DFT results

| crystal | symmetry | case | theory | surface electron affinity χ [eV] | lab value |
|---|---|---|---|---|---|
| monoclinic Zn2Ge3O8 | C2/m, No. 12 | (1 1 1) surface, outermost layer O, subsurface GeO, from the bulk band edges | HSE06 hybrid DFT | 4.15 | - |
| In2Te3 | C2/m | sheet, 2 layers | r²SCAN+D3(BJ)-ATM | 4.09 | - |
| triclinic LaBN2 | P-1, No. 2 | (0 1 0) surface, outermost layer N, subsurface B, from the bulk band edges | r2SCAN meta-GGA | 2.55 | - |
| monoclinic Y2(CN2)3 | C2/m, No. 12 | (0 1 0) surface, outermost layer Y2(CN2)3, subsurface Y2(CN2)3, from the bulk band edges | HSE06 hybrid DFT | 2.44 | - |
| orthorhombic SrSn2Se3 | Immm, No. 71 | (1 0 1) surface, outermost layer SnSe, subsurface SrSe, from the bulk band edges | HSE06 hybrid DFT | 3.30 | - |
| tetragonal BaSr2GaO4F | I4/mcm, No. 140 | (1 0 0) surface, outermost layer Sr, subsurface 2 O, from the bulk band edges | r2SCAN meta-GGA | -0.31 | - |
| monoclinic AgAuP3 | C2/m, No. 12 | (1 1 1) surface, outermost layer a half layer of Ag, subsurface P, from the bulk band edges | r2SCAN meta-GGA | 4.67 | - |
| monoclinic LaAg2InF8 | P2/m, No. 10 | (1 0 -1) surface, outermost layer 2 F, subsurface 2 F and LaAg2In, from the bulk band edges | r2SCAN meta-GGA | 4.93 | - |
| BaPd2S4 | P21/m | (201) surface, ending in S (out of 3 S) over S, 2 S (out of 3 S) and BaPd, from the bulk band edges | HSE06 hybrid DFT | 3.86 | - |
| tetragonal AgCuIn2S4 | I-4, No. 82 | (1 0 2) surface, outermost layer AgCuIn2S3, subsurface S, from the bulk band edges | HSE06 hybrid DFT | 4.82 | - |
| Ca5Sn2As6 | Pbam | (100) surface, ending in half a plane of Ca over As, from the bulk band edges | HSE06 hybrid DFT | 2.55 | - |
| orthorhombic C2H3ClCuN | Pnma, No. 62 | (0 0 1) surface, outermost layer CuH, subsurface N, from the bulk band edges | r²SCAN+rVV10 | 2.04 | - |
| orthorhombic YFeO3 | Pnma | (100) surface, ending in 2 O over Y, from the bulk band edges | HSE06 hybrid DFT | 3.23 | - |
| beta-CuI | P-3m1, No. 164 | free-standing 2D crystal, 1 monolayer | DFT-LDA | 3.10 | CuI (F-43m): surface electron affinity = 3 eV |
| triclinic C24H24Cl6Cu2N4O8 | P-1, No. 2 | (0 1 0) surface, outermost layer H (out of CH2), subsurface H (out of CH), C (out of CH2), H (out of CH), Cl (out of HCl), CO (out of C3OH), a half layer of H, Cl (out of N2Cl) and C, from the bulk band edges | r²SCAN+rVV10 | 4.17 | - |
| orthorhombic CdZn2Te3 | Cmc21, No. 36 | (1 0 0) surface, d_slab = 19.7 Å | r2SCAN meta-GGA | 3.56 | - |